{"formula": "tetragonal Sc4MgCo3 intermetallic", "sg": "#123", "xc": "r2SCAN", "B_0 [GPa]": 76}